DFT-r2SCAN run on tetragonal CaCu8Sb4 (space group No. 87) finished: reflectance (λ = 450 nm) = 51 %, reflectance (λ = 550 nm) = 52 %, reflectance (λ = 633 nm) = 50 %, reflectance (λ = 650 nm) = 49 %
DFT-HSE06 run on CaCuO2 (space group C2/m) finished: largest absolute integrated magnetization in any Cu atomic sphere = 0.71 μB, largest absolute integrated magnetization in any O atomic sphere = 0.14 μB; vs expt.: CaCuO2 (P4/mmm): ordered moment 0.51 μB (for Cu)
r2SCAN+rVV10 run on monoclinic V2MoTe6 (space group No. 12) finished: electric field gradient (EFG) V_zz at vanadium nuclei = -2.42 ×10²¹ V/m², electric field gradient asymmetry η at the vanadium nucleus = 0.72, size of the V NMR quadrupolar coupling C_Q = 3.05 MHz, V NQR frequency ν_NQR (highest line) = 0.617 MHz, electric field gradient (EFG) V_zz at molybdenum nuclei = 6.03 ×10²¹ V/m², electric field gradient asymmetry η at the molybdenum nucleus = 0.95
r2SCAN+rVV10 run on HfSi2(010) grown on Ge(100) finished: shortest interfacial contact distance = 2.69 angstrom
DFT-r2SCAN run on orthorhombic Ti3RhN (space group No. 63) finished: 44 component of the elastic stiffness tensor in Voigt notation = 82.9 GPa, 55 component of the elastic stiffness tensor in Voigt notation = 109 GPa, 66 component of the elastic stiffness tensor in Voigt notation = 78.9 GPa
r2SCAN with HSE06 band edges run on ScCu2Ga on InAlP2(001) (remark: this method failed its lab check) finished: electron barrier height = 0.96 eV, hole barrier height = 1.27 eV
DFT-r2SCAN run on La2MgRh4Ge3 (space group P-4m2) finished: resistivity–mean free path product along the worst axis = 21.8 ×10⁻¹⁶ Ω m²
DFT-r2SCAN run on monoclinic La4Pd5Au2 (space group No. 10) finished: number of electrons in occupied 5d states per Au atom = 9.6, occupied Au 5d band centre relative to E_F = -4.95 eV
DFT-HSE06 run on monoclinic ordered GeS0.75Te0.25 (space group No. 12) finished: calculated minimum direct band gap = 0.487 eV
DFT-r2SCAN run on FrZn3F9 (space group P6/mmm) finished: real part ε_1 of the complex permittivity for 633 nm light = -0.99, imaginary part of the dielectric function at 633 nm = 1.2
DFT-r2SCAN run on monoclinic PuGeF7 (space group No. 4) finished: μ_Pu = 4.39 μB
r2SCAN+rVV10 with HSE06 band edges run on Sn-ended SrSnO3(010) (orthorhombic perovskite type)/CuZn(110) interface finished: electron barrier height = 0.84 eV
DFT-r2SCAN run on cubic YTiZn4 (space group No. 216) finished: unscreened Drude plasma frequency ħω_p = 4.26 eV, position of the lowest plasmon resonance = 13.86 eV, −ε_1/ε_2 at 633 nm = 0.14, solar energy absorption of an opaque layer = 42 %, visible light transmittance of a 10 nm film = 32 %, interband ε_2 averaged over 800–2500 nm = 36
DFT-PBEsol run on hexagonal CaZn2Ga3 (space group No. 191) finished: volume per atom = 18.4 Å³ per atom
DFT-r2SCAN run on V2Ru3In (space group P4/mmm) finished: 11 component of the elastic stiffness tensor in Voigt notation = 350 GPa, 12 component of the elastic stiffness tensor in Voigt notation = 157 GPa, 13 component of the elastic stiffness tensor in Voigt notation = 162 GPa, 33 component of the elastic stiffness tensor in Voigt notation = 248 GPa, 44 component of the elastic stiffness tensor in Voigt notation = 105 GPa, 66 component of the elastic stiffness tensor in Voigt notation = 105 GPa
DFT-HSE06 run on orthorhombic Rb2FeSe3 (space group No. 63) finished: calculated bandgap energy = 0.00 eV
DFT-r2SCAN run on cubic Ra2SiO4 (space group No. 198) finished: volume per atom = 20.6 Å³ per atom
r2SCAN+rVV10 shifted to the HSE06 gap run on monoclinic Ca6P2NBr3 (space group No. 12) finished: calculated absorption onset energy minus bandgap = 0.30 eV, E_onset (direct absorption, α = 10/μm) = 3.09 eV, linear absorption coefficient (direct transitions, 589 nm) = 0.00 per μm, ideal solar cell efficiency η (thickness L = 0.5 μm, direct absorption) = 6.5 %
DFT-r2SCAN run on MgPd6Bi (space group P4/mmm) finished: T_c (μ* = 0.10) = 0.00 K, T_c (μ* = 0.16) = 0.00 K
r2SCAN+U+rVV10 run on triclinic Cr2XeF10 (100) (space group No. 2), top layer F, then XeF finished: local moment on the chromium atoms nearest the surface = 1.57 μB
DFT-HSE06 run on Sr2PtNi3 (space group R-3m) finished: density of states within about 0.2 eV of the Fermi energy = 0.351 states/eV per atom, G_Hill = 37.30 GPa, VRH-averaged elastic modulus E = 98.28 GPa, elastic constant C11 = 138.1 GPa, elastic constant C12 = 60.16 GPa, elastic constant C13 = 65.68 GPa
DFT-PBEsol run on trigonal W2Ti4C5Si (space group No. 156) finished: lowest zone-center optical phonon frequency (negative if imaginary) = 36.79 1/cm
r2SCAN+rVV10 run on C9H13N5S2 (space group P-1) finished: hole effective mass at 32° from [1−10] = 3.5 mₑ, hole effective mass at 21° from [110] = 6.7 mₑ, hole effective mass at 9° from [10−1] = 10 mₑ
DFT-r2SCAN run on tetragonal CuSnAs2 (space group No. 122), 119Sn Mössbauer spectroscopy finished: Sn isomer shift relative to CaSnO3 or SnO2 = 2.00 mm/s, quadrupole splitting ΔE_Q of Sn = -0.04 mm/s, electric field gradient (EFG) V_zz at tin nuclei = 0.53 ×10²¹ V/m², electric field gradient asymmetry η at the tin nucleus = 0.00
DFT-r2SCAN run on tetragonal Mn2Pu3N6 (space group No. 139) finished: N_3d(E_F) of Mn in states/(eV·Mn atom) = 0.34, N_6d(E_F) of Pu in states/(eV·Pu atom) = 0.11, N_5f(E_F) of Pu in states/(eV·Pu atom) = 2.02, N_2p(E_F) of N in states/(eV·N atom) = 0.056
HSE06 with spin–orbit coupling run on trigonal In2AlF9 (space group No. 150), valence-band holes finished: absolute Seebeck coefficient S(T = 300 K) at doping level N = 1e+18 cm⁻³ = 805 μV K⁻¹, absolute Seebeck coefficient S(T = 300 K) at doping level N = 1e+19 cm⁻³ = 607 μV K⁻¹, absolute Seebeck coefficient S(T = 300 K) at doping level N = 1e+20 cm⁻³ = 409 μV K⁻¹, absolute Seebeck coefficient S(T = 300 K) at doping level N = 1e+21 cm⁻³ = 210 μV K⁻¹
r2SCAN+rVV10 run on triclinic C9H14CuF3O3S (space group No. 2) finished: calculated minimum direct band gap = 4.20 eV
DFT-r2SCAN run on tetragonal BaCoGa6 (space group No. 123) finished: magnetic moment per atom = 0.00 μB per atom
DFT-r2SCAN run on orthorhombic SrIn3 (space group No. 59) finished: number of electrons in occupied 5s states per In atom = 1.3, occupied In 5s band centre relative to E_F = -5.23 eV, number of electrons in occupied 5p states per In atom = 2.2, occupied In 5p band centre relative to E_F = -2.80 eV
r2SCAN shifted to the HSE06 gap run on monoclinic K2NiRh2Se6 (space group No. 12) finished: calculated absorption onset energy minus bandgap = 0.26 eV, E_onset (direct absorption, α = 10/μm) = 1.40 eV, linear absorption coefficient (direct transitions, 589 nm) = 23 per μm, ideal solar cell efficiency η (thickness L = 0.5 μm, direct absorption) = 24.6 %
r2SCAN shifted to the HSE06 gap run on rhombohedral Na3Y3TcO8 (space group No. 166) finished: refractive index in the long-wavelength limit = 1.86, ε_∞ = 3.45, refractive index n (λ = 589 nm) = 1.89, birefringence Δn at long wavelengths = 0.140, birefringence at a wavelength of 589 nm = 0.154, Abbe number = 33
DFT-r2SCAN run on tetragonal Sc2Ru5SnB2 (space group No. 127) finished: DOS(E_F) (with SOC) = 0.78 per eV per atom